DFT results

When B3 ZnO (+1.2% uniaxial strain along [110]) is calculated with rigid-ion Morse (force field), the strain energy is 0.507 meV per atom and the uniaxial stress σ (positive in tension) is 1.130 GPa.
We ran DFT-LDA on Ni3Pb2Se2 (R-3m) (on the lattice of Ni3Pb2S2) and found that its average DOS within approximately ±0.2 eV of the Fermi level is 0.603 states/eV per atom.